Simulation summary

compound  space group  functional  result
monoclinic BiMnO3  Cc  r2SCAN+U  number of 6s electrons per bismuth atom in filled states 1.8; mean energy of the filled bismuth 6s states measured from the Fermi level -9.75 eV; number of 6p electrons per bismuth atom in filled states 1.3; mean energy of the filled bismuth 6p states measured from the Fermi level -4.92 eV; number of 3d electrons per manganese atom in filled states 4.9; mean energy of the filled manganese 3d states measured from the Fermi level -4.27 eV
orthorhombic Cu5Sc6Si  Cmmm  DFT-r2SCAN  number of 3d electrons per scandium atom in filled states 1.9; mean energy of the filled scandium 3d states measured from the Fermi level -2.03 eV; number of 3d electrons per copper atom in filled states 9.7; mean energy of the filled copper 3d states measured from the Fermi level -3.37 eV; number of 3p electrons per silicon atom in filled states 3.5; mean energy of the filled silicon 3p states measured from the Fermi level -2.81 eV
Cs2RbBi2Cl9  P321  r2SCAN+rVV10  number of 5p electrons per cesium atom in filled states 6.0; occupied Cs 5p band centre relative to the VBM -6.78 eV; number of 4p electrons per rubidium atom in filled states 6.0; occupied Rb 4p band centre relative to the VBM -9.68 eV; number of 6s electrons per bismuth atom in filled states 2.0; occupied Bi 6s band centre relative to the VBM -9.06 eV
tetragonal GdInRh2  P4/mmm  DFT-r2SCAN  number of 5d electrons per gadolinium atom in filled states 2.1; mean energy of the filled gadolinium 5d states measured from the Fermi level -3.20 eV; number of 4f electrons per gadolinium atom in filled states 7.1; mean energy of the filled gadolinium 4f states measured from the Fermi level -4.76 eV; number of 4d electrons per rhodium atom in filled states 8.4; mean energy of the filled rhodium 4d states measured from the Fermi level -2.54 eV
Cs2RbIrO6  Fm-3m  DFT-r2SCAN  number of 5p electrons per cesium atom in filled states 5.9; occupied Cs 5p band centre relative to the VBM -6.56 eV; number of 4p electrons per rubidium atom in filled states 5.9; occupied Rb 4p band centre relative to the VBM -8.80 eV; number of 5d electrons per iridium atom in filled states 5.4; occupied Ir 5d band centre relative to the VBM -6.02 eV
tetragonal MgO20Ru4Sr10  I4/m  DFT-r2SCAN  number of 4d electrons per ruthenium atom in filled states 5.7; occupied Ru 4d band centre relative to the VBM -4.52 eV; number of 2p electrons per oxygen atom in filled states 5.1; occupied O 2p band centre relative to the VBM -3.41 eV
monoclinic CuFeLa2O6  P21/c  r2SCAN+U  number of 3d electrons per iron atom in filled states 5.6; occupied Fe 3d band centre relative to the VBM -5.84 eV; number of 2p electrons per oxygen atom in filled states 4.9; occupied O 2p band centre relative to the VBM -2.79 eV
orthorhombic Ga2Ni3Pt  Cmmm  DFT-r2SCAN  number of 3d electrons per nickel atom in filled states 8.9; mean energy of the filled nickel 3d states measured from the Fermi level -1.81 eV; number of 5d electrons per platinum atom in filled states 9.0; mean energy of the filled platinum 5d states measured from the Fermi level -3.83 eV; number of 4s electrons per gallium atom in filled states 1.2; mean energy of the filled gallium 4s states measured from the Fermi level -7.57 eV
tetragonal Ga2Nb2Ta  P4/mbm  DFT-r2SCAN  number of 4p electrons per gallium atom in filled states 2.3; mean energy of the filled gallium 4p states measured from the Fermi level -2.95 eV
orthorhombic NbOsTe4  Pmn21  r2SCAN+rVV10  number of 5p electrons per tellurium atom in filled states 4.1; mean energy of the filled tellurium 5p states measured from the Fermi level -3.14 eV
Zn2(PO4)(OH)  Pnnm  DFT-r2SCAN  number of 2p electrons per oxygen atom in filled states 5.2; occupied O 2p band centre relative to the VBM -3.54 eV
hexagonal CuMg3PtRhY3  P-6  DFT-r2SCAN  number of 3d electrons per copper atom in filled states 9.8; mean energy of the filled copper 3d states measured from the Fermi level -3.28 eV
Y3AuIn2  P4/mmm  DFT-r2SCAN  number of 5p electrons per indium atom in filled states 2.3; mean energy of the filled indium 5p states measured from the Fermi level -2.12 eV
monoclinic Br8RbTl2U  P2/m  r2SCAN+rVV10  number of 5f electrons per uranium atom in filled states 2.8; occupied U 5f band centre relative to the VBM -1.48 eV; number of 4p electrons per bromine atom in filled states 5.3; occupied Br 4p band centre relative to the VBM -2.10 eV
Ba2Mg4AuGe3  P-4m2  DFT-r2SCAN  number of 4p electrons per germanium atom in filled states 4.3; mean energy of the filled germanium 4p states measured from the Fermi level -1.73 eV
hexagonal BCeNi4  P6/mmm  DFT-r2SCAN  number of 5d electrons per cerium atom in filled states 2.7; mean energy of the filled cerium 5d states measured from the Fermi level -3.21 eV; number of 4f electrons per cerium atom in filled states 1.1; mean energy of the filled cerium 4f states measured from the Fermi level -1.21 eV; number of 3d electrons per nickel atom in filled states 8.8; mean energy of the filled nickel 3d states measured from the Fermi level -2.33 eV